[r2SCAN+U] CsMn(HSO4)(SO4)·2H2O (P1): E_hull = 5 meV atom⁻¹, density = 2.95 g cm⁻³
[PBEsol] Cu3AgPb2Te6 (P1), -1.5% uniaxial strain along [001]: DOS near E_F (about ±0.4 eV) = 0.519 states/eV per atom, ΔE vs. the undeformed cell = 0.769 meV atom⁻¹, longitudinal stress in uniaxial tension (+) or compression (−) = -0.531 GPa
[PBE0] Ni2P (No. 189): total magnetic moment per atom = 0.0 μB/atom
[DD-r2SCANH] NaB6C (No. 38): calculated smallest valence-to-conduction band gap at the same k-point = 2.664 eV
[r2SCAN+rVV10 with HSE06 band edges] orthorhombic BaSiO3(001)/InSe(0001) [P6_3/mmc] heterojunction: VBM of BaSiO3 relative to InSe = -0.94 eV, CBM of BaSiO3 relative to InSe = 4.40 eV
[r2SCAN+rVV10] LaYIn2Se4 (No. 10): E_hull = 87 meV atom⁻¹, cohesive energy (E_coh) = 4.59 eV/atom, density = 5.42 g cm⁻³
[HSE06] ordered Ga0.5Sc0.5YN2 (No. 8): calculated energy band gap = 1.8 eV
[HSE06] Rb3Pd2Br7 (No. 139): calculated E_g^dir = 1.58 eV
[r2SCAN] Sc3Te2 (Pnma): calculated energy band gap = 0.0 eV
[r2SCAN] Pb4ZrTi3O12 (I4mm): CBM effective mass = 1.10 m_0
[PBEsol+DMFT] W2Co3Cu (No. 166), at the lattice parameters of Nb2Co3Cu: largest long-lived d-shell local moment in the paramagnetic state = 0.428 μ_B, largest instantaneous d-electron local moment = 1.536 μ_B, effective mass enhancement = 1.469
[r2SCAN+rVV10] C8H17ClF2N3O2P (No. 2): CBM effective mass = 34.00 m_0
[the RPA on a reaction (on r2SCAN's orbitals)] BaFe2H6 (No. 191): RPA decomposition energy per H2 released = -0.45 eV per molecule
[r2SCAN] La2MgNi4Si3 (No. 115): ε_2^inter(0.5 eV) = 93, ε_2^inter(0.75 eV) = 41, ε_2^inter(1 eV) = 24, ε_2^inter(1.25 eV) = 18, ε_2^inter(1.5 eV) = 16, ε_2^inter(2 eV) = 14
[r2SCAN] Zn2Ge2AsP3 (C2), at 300 K: cubic-to-harmonic force ratio in percent at classical thermal displacements = 16, 4ph percentage of the scattering rate of heat-carrying modes = 7, percentage of lattice thermal conductivity from wave-like tunnelling = 0.00
[r2SCAN] InRh4S8 (No. 216): unscreened Drude plasma energy = 1.39 eV, lowest bulk plasmon energy = 20.19 eV, absorptance averaged over the solar spectrum in the opaque limit = 65 %, T_vis of a 10 nm film = 35 %, average imaginary part of the interband relative permittivity (800–2500 nm) = 3.8
[r2SCAN] YPd2Sn (No. 194), neutral Sn antisite on the Y site, 32-atom cell, μ_i = μ_i(pure element): formation energy E_f = 2.1 eV
[r2SCAN+rVV10] P63mc MoN(10-10) on R-3m NaLuS2(10-14): d_min (film–substrate) = 2.28 Å, interface dipole potential = 1.54 eV
[r2SCAN with HSE06 band edges] Sc3In/Si(110) (remark: this method failed its lab check): E_c − E_F at the interface = 0.27 eV, E_F − E_v at the interface = 0.85 eV
[r2SCAN] YSc2AgN (No. 123): relative change in magnetic moment per unit volumetric strain, (dM/M)/(dV/V) = 0.22
[r2SCAN+U] CsNiF3 (R-3m): total magnetic moment per atom = 0.0 μB/atom [experiment: CsNiF3 (phase not stated): saturation moment per atom 0.12 μB (4.2 K, not the form ordering near 2.7 K)]
[r2SCAN+rVV10] Sr2Ca2Sb2S (No. 139) (remark: without LO-TO splitting): maximum zone-center phonon frequency (no LO-TO splitting) = 419 cm⁻¹
[r2SCAN+rVV10 with HSE06 band edges] PdGeSeS2 (No. 12), Ge antisite on the Pd site (remark: further charges may be stable): PL band width W(300 K) for electron capture by the +1 state = 0.21 eV
[r2SCAN] LuNi2O4 (Fd-3m): volume = 11 Å³/atom
[r2SCAN with HSE06 band edges] TaRuSb (F-43m), Sb vacancy (remark: further charges may be stable): (+/0) CTL above the VBM = 0.77 eV, (+/0) CTL below the CBM = 0.52 eV, (0/-) CTL above the VBM = 0.88 eV, (0/-) CTL below the CBM = 0.41 eV, (-/2-) CTL above the VBM = 1.02 eV, (-/2-) CTL below the CBM = 0.27 eV
[r2SCAN] Zn3BeS4 (No. 121): peak electromechanical coupling k² of the shear thickness mode = 0.1 %, maximum e_31,f = 0.07 C/m², maximum energy harvesting figure of merit = 0.1 GPa
[r2SCAN+SOC] Nb2SbO7F (Cmmm): VB spin splitting = 0.00 meV, valence-band linear Rashba/Dresselhaus spin-splitting coefficient = 0.00 eV Å, spin splitting of the conduction band = 0.00 meV, coefficient α of the linear-in-k spin splitting in the conduction band = 0.00 eV Å
[r2SCAN] yttrium iron garnet (Y3Fe5O12): Curie transition temperature = 582 K, MFA critical temperature T_c = 921 K, T_CW = -1040 K, stiffness constant D in the magnon dispersion E = Dq² = 833 meV Å², magnetic exchange stiffness (A_ex) = 7.0 pJ/m [experiment: Curie temperature 560 K (ferrimagnet); Y3Fe5O12 (amorphous): Curie-Weiss temperature -500 K (twin-roller quenched, susceptibility)]
[PBEsol] CaPt3P (No. 129): volume = 17 Å³/atom
[HSE06] FeH2C8O8F12 (No. 2): calculated E_g^dir = 3.93 eV
[r2SCAN] K3EuSb2O6 (P-3m1): absolute local spin moment on Eu including SOC = 5.93 μ_B, total m_s (with SOC) = 5.98 μB per formula unit
[HSE06] ZnInGaO4 (R3m), Ba on In's site (remark: further charges may be stable): no-phonon line energy for electron trapping by the defect in charge state 0 = 2.50 eV, relaxation energy for electron capture in charge state 0 = 0.84 eV, average phonon energy for electron capture in charge state 0 = 45 meV, Huang–Rhys factor (lower bound) for electron capture in the 0 charge state = 18.9, configuration-coordinate crossing-point barrier for electron capture by the 0 charge state = 0.81 eV, luminescence peak if a centre of charge 0 captures an electron radiatively = 1.65 eV